DFT results

| formula | space group | system | theory | result |
|---|---|---|---|---|
| HfRu2Sn | Fm-3m | in the TiRu2Sn lattice | LDA (VWN) | theoretical band gap 0.00 eV |
| SrCuSn3 | Cmcm | - | r2SCAN meta-GGA | width of hyperbolic range 0.00 eV; mean interband ε2 from 800 to 2500 nm 35 |
| CsRbReO4 | I-4 | - | HSE06 hybrid DFT | sizes of the largest moments within atomic spheres (Re) 0.29 μB |
| AgZn7Al12 | R-3 | - | r2SCAN meta-GGA | nearest neighbours (Zn–Al) 2.64 Å; nearest neighbours (Ag–Zn) 2.66 Å |